First-principles data

[DFT-r2SCAN] SrRhCuZn (space group R3m, #160): elastic shear modulus = 27.4 GPa, E = 71.9 GPa, ν = 0.31, density = 6.32 g/cm3, hydrostatic bulk modulus = 60.5 GPa, elastic anisotropy index Aᵁ = 2.4
[r²SCAN+rVV10] C24H28N2 (space group P-1, #2): elastic shear modulus = 4.9 GPa, E = 12.9 GPa, ν = 0.32, density = 1.27 g/cm3, hydrostatic bulk modulus = 11.5 GPa, elastic anisotropy index Aᵁ = 3.4
[DFT-r2SCAN] CaNi2O4 (space group Cmcm, #63): elastic shear modulus = 82 GPa, E = 215 GPa
[DFT-r2SCAN] Sc3GaN2 (space group P6_3/mmc, #194): elastic shear modulus = 101 GPa, E = 244 GPa
[DFT-r2SCAN] ZrCo4Ga3 (space group R-3m): elastic shear modulus = 78.4 GPa, E = 202 GPa, ν = 0.29, density = 8.67 g/cm3, hydrostatic bulk modulus = 161 GPa, elastic anisotropy index Aᵁ = 0.14
[DFT-r2SCAN] CsTa14Si14N35 (space group P3, #143): elastic shear modulus = 41 GPa, E = 104 GPa
[r²SCAN+rVV10] TaSe (space group R-3m): elastic shear modulus = 26.8 GPa, E = 70.0 GPa, ν = 0.30, density = 10.3 g/cm3, hydrostatic bulk modulus = 49.0 GPa, elastic anisotropy index Aᵁ = 2.2
[DFT-r2SCAN] BaPtGe (space group P2_13, #198): elastic shear modulus = 25 GPa, E = 67 GPa
[DFT-r2SCAN] BaAgSF (space group P4/nmm, #129): elastic shear modulus = 26.7 GPa, E = 69.5 GPa, ν = 0.30, density = 5.83 g/cm3, hydrostatic bulk modulus = 57.7 GPa, elastic anisotropy index Aᵁ = 0.44
[r²SCAN+rVV10] Sn4TeS3 (space group P-1): elastic shear modulus = 19 GPa, E = 47 GPa
[DFT-r2SCAN] ScCu5Al7 (space group Imm2, #44): elastic shear modulus = 81.2 GPa, E = 200 GPa, ν = 0.23, density = 4.96 g/cm3, hydrostatic bulk modulus = 123 GPa, elastic anisotropy index Aᵁ = 0.04
[DFT-r2SCAN] V5MnSi2 (space group P-4m2, #115): elastic shear modulus = 125 GPa, E = 304 GPa, ν = 0.21, density = 6.11 g/cm3, hydrostatic bulk modulus = 176 GPa, elastic anisotropy index Aᵁ = 0.08
[DFT-r2SCAN] Nb3Mo3SnGe (space group R3, #146): elastic shear modulus = 107 GPa, E = 275 GPa, ν = 0.28, density = 9.41 g/cm3, hydrostatic bulk modulus = 210 GPa, elastic anisotropy index Aᵁ = 0.16
[r²SCAN+U] ferrous oxide (FeO) (space group C2/m, #12): elastic shear modulus = 56.2 GPa, E = 151 GPa, ν = 0.34, density = 5.75 g/cm3, hydrostatic bulk modulus = 142 GPa, elastic anisotropy index Aᵁ = 1.3; vs experiment: FeO (cubic, Fm-3m): shear modulus = 46.8 GPa (single crystal, isotropic average, zero-pressure intercept of linear fit below 4.7 GPa, GHz ultrasonic interferometry); FeO (wüstite, Fm-3m): density = 5.7 g/cm³, bulk modulus = 153 GPa (298 K, isothermal, K' fixed at 4)
[DFT-r2SCAN] Mg3NiPt2In3 (space group P-62m, #189): elastic shear modulus = 36.1 GPa, E = 96.1 GPa, ν = 0.33, density = 8.91 g/cm3, hydrostatic bulk modulus = 88.1 GPa, elastic anisotropy index Aᵁ = 1.2
[DFT-r2SCAN] TaMo (space group Pm-3m, #221): elastic shear modulus = 81 GPa, E = 218 GPa
[r²SCAN+U] Cs2U3TaO12 (space group C2/m): elastic shear modulus = 49.9 GPa, E = 125 GPa, ν = 0.25, density = 6.74 g/cm3, hydrostatic bulk modulus = 83.6 GPa, elastic anisotropy index Aᵁ = 0.19
[r²SCAN+rVV10] Ba2Ag2Se3 (space group C2/m): elastic shear modulus = 20.6 GPa, E = 53.9 GPa, ν = 0.31, density = 6.15 g/cm3, hydrostatic bulk modulus = 46.5 GPa, elastic anisotropy index Aᵁ = 0.37
[DFT-r2SCAN] Fe2Al (space group I4/mmm, #139): elastic shear modulus = 71.6 GPa, E = 185 GPa, ν = 0.29, density = 6.19 g/cm3, hydrostatic bulk modulus = 149 GPa, elastic anisotropy index Aᵁ = 2.1
[DFT-r2SCAN] GeSi7 (space group P-43m): elastic shear modulus = 67 GPa, E = 163 GPa
[DFT-r2SCAN] Ti5NbPd4 (space group P4/mmm, #123): elastic shear modulus = 34.1 GPa, E = 94.9 GPa, ν = 0.39, density = 7.84 g/cm3, hydrostatic bulk modulus = 149 GPa, elastic anisotropy index Aᵁ = 5.5
[DFT-r2SCAN] melilite-type Ca2BeSi2O7: elastic shear modulus = 66.7 GPa, E = 168 GPa, ν = 0.26, density = 3.12 g/cm3, hydrostatic bulk modulus = 118 GPa, elastic anisotropy index Aᵁ = 0.36; vs experiment: density = 3.03 g/cm³ (gugiaite)
[r²SCAN+U] Cu2CoSiO5 (space group C2/m): elastic shear modulus = 44 GPa, E = 118 GPa
[DFT-r2SCAN] gallium vanadate (GaVO4) (space group R3c, #161): elastic shear modulus = 22 GPa, E = 58 GPa